Within HSE06 + SOC, the AlP1−xSbx (x = 0.4375)/GaAs interface, strained to GaAs (001) is found to have a calculated band gap of AlP0.5625Sb0.4375 of 1.23 eV and a calculated band gap of GaAs of 1.30 eV. PbOsP2O8 (space group C2/m) was studied in r2SCAN shifted to the HSE06 gap, where its calculated offset of the absorption onset above the band gap equals 0.20 eV, its absorption threshold for vertical transitions at α = 10 μm⁻¹ equals 3.20 eV, its α_direct at λ = 589 nm equals 0.29 per μm and its theoretical maximum power conversion efficiency of a 0.5 μm thick solar cell from direct absorption equals 13.8 %. Within r²SCAN, Y4N2S3 (space group C2/m) (at 600 K) is found to have a median group velocity v_g of the heat carriers in the most thermally resistive direction of 2.1 km/s and a median phonon lifetime (heat-carrying modes, minimum-κ direction) of 8.2 ps. In2Ga2AsP3 (space group P3m1) (on the lattice of In2Al2AsP3) was studied in PBEsol (remark: doubtful: the gap is so narrow that the bands may be crossed or inverted), where its calculated minimum direct band gap equals 0.075 eV. PtMo (space group Amm2) was studied in PBEsol, where its calculated bandgap energy equals 0.0 eV. HgTlLiTe2 (space group C2/m) was studied in r2SCAN+rVV10, where its electron m* (∥ b) equals 0.12 m0, its electron m* (∥ c) equals 0.34 m0 and its effective electron mass along a* equals 1.5 m0. amorphous As29Ge22Sb10Te39 was studied in r2SCAN with HSE06's shift (remark: a learned potential made the glass), where its n (λ = 1550 nm) equals 4.600. Within r2SCAN and r2SCAN+rVV10, AlCd2AgTe4 (space group I-42m) (remark: signs depend on the cell's orientation) is found to have an electronic part of the linear electro-optic coefficient r41 of 3.98 pm/V and an electronic part of the linear electro-optic coefficient r63 of 3.94 pm/V. Within r²SCAN, PtFe2 (space group P63/mmc) is found to have a bare plasma frequency ω_pl of 4.62 eV, a root-mean-square Fermi velocity of 4.62 ×10⁵ m/s, a ρ_0 × λ of 14.2 ×10⁻¹⁶ Ω m², a smallest principal plasma frequency of 4.60 eV, a largest intraband plasma frequency of 4.64 eV and a product of bulk resistivity and mean free path (ρ_0λ) along the optimal axis of 12.8 ×10⁻¹⁶ Ω m². P-type conduction in hafnium(IV) selenide (space group R-3m) was studied in r2SCAN + SOC (remark: The undoped crystal's own electrons and holes change the coefficient by 10 μV/K or more up to 10¹⁸ per cm³ at 600 K and up to 10¹⁹ at 900 K, and the second set's often at heavier doping and lower temperature too. Those values hang on the gap, and on giving electrons and holes the same relaxation time. r2SCAN usually makes a gap too narrow. HSE06 gives these bands a gap of 0.83 eV), where its (S²σ/τ)_max at T = 300 K equals 5.8 ×10¹⁰ W/(m K² s), its (S²σ/τ)_max at T = 600 K equals 18 ×10¹⁰ W/(m K² s) and its (S²σ/τ)_max at T = 900 K equals 32 ×10¹⁰ W/(m K² s). NbSnScO6 (space group P42nm) was studied in r²SCAN, where its ν of the strongest IR band equals 328 cm-1, its band strength A of the most intense IR absorption equals 3918 km/mol, its total intensity of the IR-active modes equals 12922 km/mol and its maximum polar-mode LO frequency ω_LO equals 785 cm-1. CrMnAl4 (space group P4/mmm) was studied in r²SCAN, where its 3d-projected local density of states at the Fermi level per eV per chromium atom equals 0.40, its 3d-projected local density of states at the Fermi level per eV per manganese atom equals 0.57 and its 3p-projected local density of states at the Fermi level per eV per aluminum atom equals 0.13. Sc4SiAsTe2 (space group P2/m) was studied in r²SCAN, where its elastic constant C46 equals 14.9 GPa. Within r2SCAN+rVV10, Ge11Sb25Se64 glass (remark: a learned potential made the glass) is found to have a mass density of 4.82 g cm⁻³. Pt2CeB (10-11) (space group P6222) (outermost layer CePt, subsurface Pt) was studied in r²SCAN, where its E_vac − E_F equals 3.2 eV. Within HSE06, CrPb2F7 (011) (space group P21/c) (outermost layer F, subsurface F, F, Cr, F, Pb and F, from the bulk band edges) is found to have an E_vac − E_CBM of 3.2 eV.